{"formula": "MnSc3Se6", "sg": "R-3", "xc": "r2SCAN", "net spin moment [Bohr magnetons per atom]": 0.40}
{"formula": "Sc6As3P2S", "sg": "C2/m", "xc": "r2SCAN", "bare conduction-electron plasma energy Ep [eV]": 3.47, "lowest bare plasma energy over all polarisations [eV]": 3.40, "lowest volume plasmon energy Ep [eV]": 17.88, "αs (opaque sample) [%]": 61, "fraction of daylight transmitted by a 10-nm-thick film [%]": 34, "width of the hyperbolic frequency range [eV]": 0.00}
{"formula": "Zr6Pd7Al16(111) surface", "sg": "Fm-3m", "case": "outermost layer 3 Al, subsurface Pd4Al2 and, on the other side, outermost layer 3 Zr, subsurface 3 Al", "xc": "r2SCAN", "average surface energy of the two slab faces [J/m²]": 1.71, "mean tensile surface stress τ (in-plane average) [N/m]": 1.8}
{"formula": "SrBiO3", "sg": "P21/c", "xc": "r2SCANh", "calculated direct band gap [eV]": 2.16, "calculated density [g/cm3]": 7.46, "ΔE vs. competing phases [meV per atom]": 4}
{"formula": "BaIrNiAs2", "sg": "I-4m2", "xc": "vdW-DF-C09", "density of states within about 0.4 eV of the Fermi energy [states/eV per atom]": 0.830}
{"formula": "SrPH", "sg": "P21/m", "xc": "r2SCAN shifted to the HSE06 gap", "calculated onset energy in excess of the band gap Eg [eV]": 0.92, "direct-transition absorption onset at α = 10 × 10⁴ cm⁻¹ [eV]": 2.62, "absorption coefficient at 589 nm from direct transitions [per μm]": 0.20, "ideal solar cell efficiency for a 0.5 μm thick absorber with direct absorption only [%]": 10.3}
{"formula": "La2TiS5", "sg": "Pnma", "xc": "r2SCAN", "occupied S 3p band centre relative to the VBM [eV]": -2.76}
{"formula": "Zr3S4Se2", "sg": "P3m1", "xc": "GW (G₀W₀@HSE06)", "calculated band gap Eg [eV]": 1.66}
{"formula": "CsMgH3", "sg": "R-3m", "case": "magnesium-site zinc, site 3b at 0 0 0.5", "xc": "r2SCAN with HSE06 band edges", "ε(2+/0) − Ev [eV]": 1.76, "Ec − ε(2+/0) [eV]": 1.91}
{"formula": "Ba2LaPt", "sg": "P4/nmm", "xc": "r2SCAN", "calculated density [g/cm3]": 5.49}
{"formula": "Ba2GaBiP", "sg": "P21/m", "xc": "HSE06", "calculated E_gap with SO coupling [eV]": 0.00}
{"formula": "ScAu3", "sg": "I4/mmm", "xc": "r2SCAN", "DOS at the Fermi level [per eV per atom]": 0.40}
{"formula": "CrHfNbO6", "sg": "P42nm", "xc": "r2SCAN+U", "unsigned quadrupole coupling constant (QCC) of Hf [MHz]": 1283, "highest pure quadrupole resonance frequency of hafnium [MHz]": 269, "Vzz at the Nb nucleus [×10²¹ V/m²]": -5.29, "η of the EFG at Nb": 0.80, "unsigned quadrupole coupling constant (QCC) of Nb [MHz]": 40.9, "highest pure quadrupole resonance frequency of niobium [MHz]": 6.46}
{"formula": "Tl2TiI4Cl2", "sg": "C2/m", "xc": "r2SCAN+rVV10", "hole effective mass along the b axis [m0]": 0.52, "hole mass along an axis tilted 23° from [101] [m0]": 0.89, "hole mass along an axis tilted 14° from [10−1] [m0]": 23}
{"formula": "Pt3Sn(111)/WO3(001) interface", "xc": "r2SCAN+rVV10 with HSE06 band edges", "electron Schottky barrier [eV]": 0.350}
{"formula": "Sc2PtAl4Ge2", "sg": "I4/mmm", "xc": "WC", "remark": "doubtful: it includes the strain energy of another functional's geometry", "E_form [eV per atom]": -0.70}